First-principles data

CaY₂O₄ (calcium yttrium oxide) (space group Fd-3m, cubic) by r2SCAN shifted to the HSE06 gap => photon energy at which the direct absorption coefficient reaches 10 μm⁻¹ 6.15 eV, α_dir(589 nm) 0.00 per μm, photovoltaic efficiency limit of a 0.5 μm film from direct optical transitions 0.0 %
Na₃PS₃ (space group P2₁3, cubic) by r2SCAN shifted to the HSE06 gap => photon energy at which the direct absorption coefficient reaches 10 μm⁻¹ 3.60 eV, α_dir(589 nm) 0.00 per μm, photovoltaic efficiency limit of a 0.5 μm film from direct optical transitions 0.9 %
Ba₂AlPaO₆ (barium aluminum protactinium oxide) (space group Fm-3m, cubic) by r2SCAN shifted to the HSE06 gap => photon energy at which the direct absorption coefficient reaches 10 μm⁻¹ 5.86 eV, α_dir(589 nm) 0.00 per μm, photovoltaic efficiency limit of a 0.5 μm film from direct optical transitions 0.0 %
TiTa₂O₆ (titanium tantalum oxide) (space group C2/m, monoclinic) by r2SCAN+U shifted to the HSE06 gap => photon energy at which the direct absorption coefficient reaches 10 μm⁻¹ 1.47 eV, photovoltaic efficiency limit of a 0.5 μm film from direct optical transitions 22.2 %
FrCaBr₃ (francium calcium bromide) (space group Pm-3m, cubic) by r2SCAN+rVV10 shifted to the HSE06 gap => photon energy at which the direct absorption coefficient reaches 10 μm⁻¹ 6.19 eV, α_dir(589 nm) 0.00 per μm, photovoltaic efficiency limit of a 0.5 μm film from direct optical transitions 0.0 %
Li₄CaCu₃F₁₂ (lithium calcium copper fluoride) (space group Im-3, cubic) by r2SCAN shifted to the HSE06 gap => photon energy at which the direct absorption coefficient reaches 10 μm⁻¹ 7.72 eV, α_dir(589 nm) 0.00 per μm, photovoltaic efficiency limit of a 0.5 μm film from direct optical transitions 0.0 %
Rb₂ZnPdF₆ (rubidium zinc palladium fluoride) (space group Fm-3m, cubic) by r2SCAN shifted to the HSE06 gap => photon energy at which the direct absorption coefficient reaches 10 μm⁻¹ 4.05 eV, α_dir(589 nm) 0.00 per μm, photovoltaic efficiency limit of a 0.5 μm film from direct optical transitions 0.5 %
Cs2BaCdCl6 (space group Fm-3m) by r2SCAN+rVV10 shifted to the HSE06 gap => photon energy at which the direct absorption coefficient reaches 10 μm⁻¹ 6.52 eV, α_dir(589 nm) 0.00 per μm, photovoltaic efficiency limit of a 0.5 μm film from direct optical transitions 0.0 %
NaTl₂IrF₆ (sodium thallium iridium fluoride) (space group Fm-3m, cubic) by r2SCAN shifted to the HSE06 gap => photon energy at which the direct absorption coefficient reaches 10 μm⁻¹ 6.13 eV, α_dir(589 nm) 0.00 per μm, photovoltaic efficiency limit of a 0.5 μm film from direct optical transitions 0.0 %
LiSc₂I₆ (lithium scandium iodide) (space group P-1, triclinic) by r2SCAN+rVV10 shifted to the HSE06 gap => photon energy at which the direct absorption coefficient reaches 10 μm⁻¹ 1.55 eV, photovoltaic efficiency limit of a 0.5 μm film from direct optical transitions 19.5 %
ordered Mg₀.₇₅Hg₀.₂₅S (space group P-43m, cubic) by r2SCAN shifted to the HSE06 gap => photon energy at which the direct absorption coefficient reaches 10 μm⁻¹ 3.63 eV, α_dir(589 nm) 0.00 per μm, photovoltaic efficiency limit of a 0.5 μm film from direct optical transitions 4.6 %
AST-type silica (space group Fm-3m, cubic) by r2SCAN shifted to the HSE06 gap => photon energy at which the direct absorption coefficient reaches 10 μm⁻¹ 9.45 eV, α_dir(589 nm) 0.00 per μm, photovoltaic efficiency limit of a 0.5 μm film from direct optical transitions 0.0 %
Sm2Sn2O7 (space group Fd-3m) by r2SCAN shifted to the HSE06 gap => photon energy at which the direct absorption coefficient reaches 10 μm⁻¹ 5.73 eV, α_dir(589 nm) 0.00 per μm, photovoltaic efficiency limit of a 0.5 μm film from direct optical transitions 0.0 %
Fr₂NaDyI₆ (francium sodium dysprosium iodide) (space group Fm-3m, cubic) by r2SCAN+rVV10 shifted to the HSE06 gap => photon energy at which the direct absorption coefficient reaches 10 μm⁻¹ 4.57 eV, α_dir(589 nm) 0.00 per μm, photovoltaic efficiency limit of a 0.5 μm film from direct optical transitions 0.0 %
ZnCoCr₄O₈ (zinc cobalt chromium oxide) (space group F-43m, cubic) by r2SCAN+U shifted to the HSE06 gap => photon energy at which the direct absorption coefficient reaches 10 μm⁻¹ 4.75 eV, α_dir(589 nm) 0.00 per μm, photovoltaic efficiency limit of a 0.5 μm film from direct optical transitions 0.0 %
C₁₇H₈F₃N₅ (space group P-1, triclinic) by r2SCAN+rVV10 shifted to the HSE06 gap => photon energy at which the direct absorption coefficient reaches 10 μm⁻¹ 1.56 eV, photovoltaic efficiency limit of a 0.5 μm film from direct optical transitions 21.7 %
Fr₂RbYF₆ (francium rubidium yttrium fluoride) (space group Fm-3m, cubic) by r2SCAN shifted to the HSE06 gap => photon energy at which the direct absorption coefficient reaches 10 μm⁻¹ 9.15 eV, α_dir(589 nm) 0.00 per μm, photovoltaic efficiency limit of a 0.5 μm film from direct optical transitions 0.0 %
SrYMnSe₄ (strontium yttrium manganese selenide) (space group P2₁/m, monoclinic) by r2SCAN+rVV10 shifted to the HSE06 gap => photon energy at which the direct absorption coefficient reaches 10 μm⁻¹ 1.01 eV, photovoltaic efficiency limit of a 0.5 μm film from direct optical transitions 30.7 %